Computed values

compound & space group & functional & result \\
\hline
orthorhombic NaAgBr$_{2}$ & No. 59 & r2SCAN & volume of the conventional unit cell 242.4 Å³; number of atoms in the cell 8 \\
orthorhombic LaBiZnO$_{4}$ & No. 19 & r2SCAN+rVV10 & volume of the conventional unit cell 449.4 Å³; number of formula units Z 4; volume per atom 16.05 Å³ \\
tetragonal As$_{2}$CoNiO$_{6}$ & No. 99 & PBEsol & volume of the conventional unit cell (10 atoms) 105.3 Å³ \\
tetragonal Sr$_{3}$TiRuO$_{7}$ & No. 107 & r2SCAN+U & volume of the conventional unit cell 312.2 Å³; number of formula units Z 2; volume per atom 13.01 Å³ \\